At the HISS+SOC level, Sr2ThLi2S5 [C2/m] shows a cell volume (20 atoms) of 461.6 Å³.
At the HSE06 level, LaNiO3 [No. 11] shows a unit cell volume of 264.6 Å³, a number of formula units Z of 4 and a volume per atom of 13.23 Å³.
At the MACE-MPA-0 (machine-learned potential) level, ZrPt6Al [No. 123] shows a cell volume (Z = 1) of 126.7 Å³.
At the r2SCAN+D4 level, 10H-SiC [No. 156] shows a unit cell volume of 205.1 Å³, a number of formula units Z of 10 and a volume per atom of 10.25 Å³.
According to PET-OMat-S (machine-learned potential), TlSbTe2 [P4/mmm] has a unit-cell volume of 124.0 Å³, a number of formula units Z of 1 and a volume per atom of 30.99 Å³.
At the optB88-vdW level, Sc6InN7 [No. 166] shows a cell volume V (hexagonal axes) of 490.5 Å³ and a number of formula units Z of 3.
According to PBE+rVV10L, Sr5Cd4Al [No. 123] has a volume of the conventional unit cell (10 atoms) of 323.0 Å³ and a volume per atom of 32.30 Å³.
According to r2SCAN, Ca3AgZn [No. 11] has a unit-cell volume (10 atoms) of 290.0 Å³ and a volume per atom of 29.00 Å³.
At the PBEsol level, ordered HgS0.5Se0.5 [No. 166] shows a unit cell volume (hexagonal axes) of 259.7 Å³ and a number of atoms in the cell of 12.
According to PBEsol, Au3In [I4/mmm] has a unit cell volume (Z = 2) of 143.0 Å³.
At the r2SCAN level, GeTaN3 [No. 119] shows a volume of the conventional unit cell (Z = 2) of 113.5 Å³.
According to MACE-MPA-0 (machine-learned potential), Ni3In2Sb2 [No. 8] has a cell volume V of 257.6 Å³ and a number of atoms in the cell of 14.
According to PBE, LiAg3 [I4/mmm] has a volume of the conventional unit cell (Z = 2) of 137.3 Å³.
According to PBEsol, Lu2RhNi3 [R-3m] has a unit cell volume (hexagonal axes, 18 atoms) of 265.7 Å³ and a volume per atom of 14.76 Å³.
At the optB88-vdW level, LiPF6 [No. 148] shows a cell volume V (hexagonal axes, Z = 3) of 241.2 Å³.
According to rVV10, C8H6S2 [P21/c] has a conventional cell volume (32 atoms) of 365.2 Å³ and a volume per atom of 11.41 Å³.
According to AM05, Ba4O3 [No. 215] has a unit cell volume (Z = 1) of 212.9 Å³ and a volume per atom of 30.41 Å³.
At the MACE-MPA-0 (machine-learned potential) level, LaCoGe2Si [No. 42] shows a unit cell volume (Z = 4) of 363.5 Å³.
According to PBE, HfMnPt [No. 190] has a volume of the conventional unit cell (Z = 6) of 312.5 Å³.
At the r2SCAN level, LiTiSi2O6 clinopyroxene [No. 15] shows a conventional cell volume of 425.6 Å³ and a number of atoms in the cell of 40.
According to r2SCAN, Ag3InSnBi [No. 146] has a unit-cell volume (hexagonal axes, 18 atoms) of 408.6 Å³.
According to HSEsol, NbWO5 [P-1] has a unit cell volume of 163.1 Å³, a number of formula units Z of 2 and a volume per atom of 11.65 Å³.
At the PBEsol level, Na3Tl2Br5 [No. 12] shows a unit-cell volume (Z = 2) of 603.5 Å³.
At the PBEsol level, La2BiO2 [I4/mmm] shows a cell volume of 228.7 Å³ and a number of formula units Z of 2.